DFT results

* HfNb4Ir5 (P4/mmm): r2SCAN C11 420 GPa, C12 147 GPa, C13 199 GPa, C33 451 GPa, C44 115 GPa, C66 52.2 GPa
* Fe₂P₃Se (Pm, no. 6): r2SCAN C11 351 GPa, C12 124 GPa, C13 60.9 GPa, C22 192 GPa, C23 44.3 GPa, C33 412 GPa
* Er(IO₃)₃ (P2₁/c, no. 14): r2SCAN C46 -1.5 GPa
* Ba8PdAu2 (C2/m): r2SCAN C46 1.2 GPa
* ScPdAl₂ (Cmcm, no. 63): r2SCAN C11 198 GPa, C12 72.4 GPa, C13 97.0 GPa, C22 190 GPa, C23 72.1 GPa, C33 155 GPa
* Sr3Rh7Ga2 (R-3m): r2SCAN C11 199 GPa, C12 87.1 GPa, C13 81.1 GPa, C33 229 GPa, C44 47.4 GPa, C14 7.2 GPa
* Ca₃Ni₄Ga₄ (I4̄3m, no. 217): r2SCAN C11 144 GPa, C12 58.6 GPa, C44 39.1 GPa
* NiPd₆Au (P4/mmm, no. 123): r2SCAN C11 217 GPa, C12 162 GPa, C13 160 GPa, C33 213 GPa, C44 77.1 GPa, C66 70.7 GPa